With DFT-LDA, we obtain for hcp Ru (-1.5% uniaxial strain along [0001]) a wavenumber of the lowest-lying optical phonon at the Brillouin zone centre (negative if imaginary) of 210.9 cm-1.